We ran GGA-PBEsol on Ta8Co2SiGe (P422) and found that its cell volume is 187.5 Å³, its number of formula units Z is 1 and its volume per atom is 15.63 Å³.